Calculated properties

According to r2SCAN meta-GGA, CsKPdCl4 (Pmmm) (-1.5% biaxial strain parallel to (001)) has a lowest optical phonon at the zone centre (negative if imaginary) of 56.77 cm⁻¹, a mean electronic relative permittivity of 2.628 and a long-wavelength refractive index (mean over directions) of 1.621.
According to r2SCAN+rVV10, Cs4Ta2S11 (Pca21) has an electrons per atom (filled shells, Cs 5p) of 6.0, a band centre from the valence band top (filled shells, Cs 5p) of -7.87 eV, an electrons per atom (filled shells, Ta 5d) of 3.7, an electrons per atom (filled shells, S 3p) of 4.5 and a band centre from the valence band top (filled shells, S 3p) of -2.62 eV.
According to r2SCAN meta-GGA, Cu2Ge2As3P (C2) has a states at the Fermi level of 0.50 per eV per atom.
At the HSE06 hybrid DFT level, the (110) facet of CuAlTeSe (Cc) (outermost layer Cu, subsurface Te, from the bulk band edges) shows a surface electron affinity of 3.30 eV.